Computed values

AsSe2 in C2, F on Se's site, site 4c at 0.17 0.79 0.85 by DD-RSH-CAM → transition level ε(+1/0) measured from the VBM 1.23 eV, transition level ε(+1/0) measured down from the CBM 0.60 eV, transition level ε(0/−1) measured from the VBM 1.24 eV, transition level ε(0/−1) measured down from the CBM 0.58 eV
h-BN in P63/mmc, Be on B's site next to C on B's site by HSE06 → transition level ε(0/−1) measured from the VBM 4.85 eV, transition level ε(0/−1) measured down from the CBM 0.70 eV